Calculated properties

Nd₂SbO₂ (I4/mmm, #139) / PET-OMat-S (machine-learned potential) / unit cell volume 221.2 Å³ / number of formula units Z 2
AlAsO₄ (Cmmm, #65) / DFT (LDA) / unit cell volume 104.8 Å³ / number of atoms in the cell 12
MnNi2Ge2 (Cmcm) / DFT-PBE (remark: doubtful) / unit cell volume (20 atoms) 275.9 Å³
Sn₂Ge₁₁Si (R3m, #160) / DFT-PBEsol / cell volume V (hexagonal axes, Z = 3) 1016 Å³
TlAgNpSe3 (Cmcm) / r2SCAN+rVV10 / volume of the conventional unit cell 637.2 Å³ / number of formula units Z 4
WMoN₂ (P3m1, #156) / MACE-MPA-0 (machine-learned potential) / unit cell volume 47.36 Å³ / number of formula units Z 1 / volume per atom 11.84 Å³
BaSiH4 (Pnma) / DFT-r2SCAN / unit cell volume (Z = 4) 348.0 Å³ / volume per atom 14.50 Å³
CdRh₂Al (Fm3̄m, #225) / PET-OMAD-S (machine-learned potential) / cell volume V 233.6 Å³ / number of atoms in the cell 16
PtGeSSe (P4mm, #99) / DFT-PBEsol / unit cell volume 70.61 Å³ / number of formula units Z 1
Na₃La₂PaSe₆ (C2/m, #12) / r2SCAN+rVV10 / unit-cell volume (Z = 2) 655.0 Å³
ordered AlP₀.₅As₀.₅ (R3m, #160) / PW91 / cell volume (hexagonal axes, 12 atoms) 265.6 Å³
WC-type NbN / DFT-r2SCAN / cell volume 21.72 Å³ / number of atoms in the cell 2
Ca₂Ir₂AlSi (P4mm, #99) / DFT-PBEsol / unit-cell volume 121.9 Å³ / number of formula units Z 1 / volume per atom 20.31 Å³
Lu₂Ni₂In (P4/mbm, #127) / DFT-PBEsol / unit cell volume 181.2 Å³ / number of atoms in the cell 10 / volume per atom 18.12 Å³
clinopyroxene SrCoGe₂O₆ / DFT-HSE06 / unit cell volume 506.4 Å³ / number of formula units Z 4 / volume per atom 12.66 Å³
BeAg2GeSe4 (I-4) / PET-OMat-S (machine-learned potential) / conventional cell volume (16 atoms) 378.4 Å³
Ca₁₇PbGa₁₈Se₁₈S₂₇ (P3m1, #156) / vdW-DF-cx / unit cell volume (Z = 1) 1946 Å³ / volume per atom 24.02 Å³
Hf₄CN₃ (Pm3̄m, #221) / PET-OMAD-S (machine-learned potential) / unit cell volume (Z = 1) 92.55 Å³ / volume per atom 11.57 Å³
Ta₂₈O₃₃ (Amm2, #38) / DFT-r2SCAN / cell volume V (Z = 2) 1499 Å³
SnTe3 (P4/mmm) / MACE-MPA-0 (machine-learned potential) / unit-cell volume (Z = 1) 130.7 Å³
KTaS₃ (Cmcm, #63) / r2SCAN+rVV10 / unit cell volume 525.2 Å³ / number of atoms in the cell 20 / volume per atom 26.26 Å³
TlCuHgSe2 (I-4m2) / r2SCAN+rVV10 / volume of the unit cell 237.1 Å³ / number of formula units Z 2 / volume per atom 23.71 Å³
Ge₂Si (Pm, #6) / PET-MAD-S 1.6 (machine-learned potential) / volume of the conventional unit cell (Z = 4) 262.5 Å³
TaNbWCu (P4mm, #99) / SevenNet-0 (machine-learned potential) / volume of the conventional unit cell (4 atoms) 65.01 Å³ / volume per atom 16.25 Å³